We ran MACE-MPA-0+D3(BJ) (machine-learned potential) on Li1 Na1 Nb2 Se6 (R3, #146) and found that its conventional cell volume (hexagonal axes, 30 atoms) is 681.5 Å³.

When Ag4 Ba2 Bi3 Sn1 (P-4m2, #115) is calculated with r2SCAN+rVV10, the volume of the unit cell is 281.8 Å³ and the number of atoms in the cell is 10.